DFT results

Formula, Space group, Theory, "Electrons per atom (filled shells, Sn 5p)", "Band centre from the Fermi level (filled shells, Sn 5p) [eV]"
Ba3Ir4Sn16, I4/mmm, r2SCAN, 2.7, -3.18